Calculated properties

- Ba2O(SO4) (space group I4/mcm): r²SCAN unit cell volume (Z = 4) 601.0 Å³, volume per atom 18.78 Å³
- SiWO5 (space group C2/c): r²SCAN unit-cell volume (Z = 4) 352.1 Å³
- Mg4PbSi (space group P4/mmm): PET-OMAD-S (machine-learned potential) unit cell volume (6 atoms) 141.9 Å³
- YNi4Ga (space group P-6m2): r²SCAN cell volume 83.22 Å³, number of atoms in the cell 6
- Y4BS3 (space group Cmmm): HSEsol volume of the unit cell 324.1 Å³, number of formula units Z 2
- Hf3ZrSn2C2 (space group P3m1): BLYP unit cell volume 147.4 Å³, number of atoms in the cell 8
- RbAgSnBi2 (space group P-3m1): r²SCAN volume of the conventional unit cell 2844 Å³, number of formula units Z 16
- CoAl2 (space group P-3m1): r²SCAN unit cell volume 40.18 Å³, number of atoms in the cell 3, volume per atom 13.39 Å³
- Cu2As (space group Fm-3m): GAM volume of the conventional unit cell (Z = 4) 195.8 Å³
- NaAgCdGeSe4 (space group I-4): PET-MAD-S 1.6 (machine-learned potential) cell volume V 437.3 Å³, number of atoms in the cell 16
- SrGaSbO (space group P6_3mc): r2SCAN+rVV10 cell volume (8 atoms) 186.3 Å³
- YRu4Si6 (space group I-42m): PET-OMat-S (machine-learned potential) volume of the conventional unit cell (Z = 2) 358.6 Å³
- PbVO(P2O7) (space group P2_12_12_1): r2SCAN+U conventional cell volume 612.5 Å³, number of formula units Z 4
- Ti3Pt (space group Cmcm): PET-OMat-S (machine-learned potential) cell volume (16 atoms) 271.5 Å³
- AsAuF6 (space group Fm-3m): PBEsol cell volume (32 atoms) 592.2 Å³
- Mg2NbGeO6 (space group R3): PBE unit cell volume (hexagonal axes, 30 atoms) 334.2 Å³, volume per atom 11.14 Å³